Calculations on Sn4CdHg3Se8 in R3m with r²SCAN+D3(BJ) yield a hole mass (harmonic mean over directions) of 0.647 m_e and an energy of mixing from SnHgSe2 and SnCdSe2 in the R3m structure of 0.535 meV/atom.